| formula | space group | method | result |
|---|---|---|---|
| ilmenite-type manganese titanate | - | r²SCAN+U | volume of the conventional unit cell (hexagonal axes) 327.3 Å³; number of atoms in the cell 30; volume per atom 10.91 Å³ |
| rhombohedral Ba4Rh3ZrO12 (barium rhodium zirconium oxide) | R-3m | r²SCAN | volume of the conventional unit cell (hexagonal axes) 837.6 Å³; number of formula units Z 3 |
| tetragonal U2Pd2Sn intermetallic | P4/mbm | r²SCAN | volume of the conventional unit cell (Z = 2) 228.0 Å³; volume per atom 22.80 Å³ |
| NbAs | I41md | GGA-PBEsol | volume of the conventional unit cell 137.2 Å³; number of atoms in the cell 8; volume per atom 17.15 Å³ |
| trigonal LaScPt2Si2 (lanthanum scandium platinum silicide) | P-3m1 | r²SCAN | volume of the conventional unit cell (6 atoms) 115.4 Å³ |
| K2TeSe3 | P21/c | r²SCAN | volume of the conventional unit cell 870.5 Å³; number of atoms in the cell 24 |
| Sr3FeTa2O9 | C2/m | r²SCAN+U | volume of the conventional unit cell (Z = 2) 392.1 Å³ |
| monoclinic Ga6N5As | Cm | r²SCAN | volume of the conventional unit cell 310.4 Å³; number of formula units Z 2 |
| monoclinic Be3ZnAt8 | C2 | rVV10 | volume of the conventional unit cell (Z = 2) 903.7 Å³ |
| Ba5La3As6 | R3 | r²SCAN | volume of the conventional unit cell (hexagonal axes) 1356 Å³; number of atoms in the cell 42 |
| orthorhombic SrCdH4F8 | F222 | GGA-PBEsol | volume of the conventional unit cell (56 atoms) 633.6 Å³ |
| cubic CsIn2 intermetallic | Pm-3m | r²SCAN | volume of the conventional unit cell (Z = 3) 407.8 Å³ |
| triclinic Mg3RuW4O16 (magnesium ruthenium tungsten oxide) | P-1 | r²SCAN+U | volume of the conventional unit cell (Z = 2) 529.9 Å³ |
| tetragonal Mg6AuGa intermetallic | I4/mmm | PET-MAD-S 1.6 (machine-learned potential) | volume of the conventional unit cell (16 atoms) 321.0 Å³ |
| half-Heusler NbIrGe | - | GGA-PBEsol | volume of the conventional unit cell 211.1 Å³; number of formula units Z 4 |
| monoclinic PtSn3S5Se3 | Pm | optB88-vdW | volume of the conventional unit cell 283.9 Å³; number of atoms in the cell 12 |
| AgFeF4 | Cmmm | PBE+U | volume of the conventional unit cell 182.1 Å³; number of atoms in the cell 12; volume per atom 15.18 Å³ |
| triclinic C4H5N3Te | P-1 | HSE06+D3(BJ) | volume of the conventional unit cell 298.3 Å³; number of atoms in the cell 26; volume per atom 11.47 Å³ |
| Xe | Im-3m | r²SCAN+D4 | volume of the conventional unit cell (2 atoms) 128.0 Å³; volume per atom 64.01 Å³ |
| cubic NbAg7 intermetallic | Fm-3m | PET-OMat-S (machine-learned potential) | volume of the conventional unit cell 579.7 Å³; number of formula units Z 4 |
| V5Se4S4 | C2/m | r²SCAN | volume of the conventional unit cell 486.5 Å³; number of atoms in the cell 26; volume per atom 18.71 Å³ |
| cubic CaAu2In intermetallic | Fm-3m | PET-OMAD-S (machine-learned potential) | volume of the conventional unit cell (Z = 4) 327.8 Å³; volume per atom 20.49 Å³ |
| orthorhombic Y2GeSi2 | Immm | r²SCAN | volume of the conventional unit cell (10 atoms) 207.5 Å³ |
| Co2NiSi | I-4m2 | r²SCAN | volume of the conventional unit cell 84.08 Å³; number of formula units Z 2 |